DFT results

Cr1 O6 Pa1 Zr1 (P-31c) by r²SCAN with spin–orbit coupling => spin magnetisation 0.31 T
Cu1 Ni1 S4 Sn1 (Imma) by r²SCAN with spin–orbit coupling => spin magnetisation 0.09 T
Y2Ni5Pt5 (Pmmm) by r²SCAN with spin–orbit coupling => spin magnetisation 0.21 T
Ti3Co2Ag (P4/mmm) by r²SCAN with spin–orbit coupling => spin magnetisation 0.37 T
Au4 In1 Ti1 (Pmmm) by r²SCAN with spin–orbit coupling => spin magnetisation 0.09 T
Fe (P63/mmc) by r²SCAN with spin–orbit coupling => spin magnetisation 2.72 T; vs lab value: Fe (α, Im-3m): saturation magnetisation 2.145 T (293 K)
B2 Co1 Mn2 (P4/mbm) by r²SCAN with spin–orbit coupling => spin magnetisation 1.78 T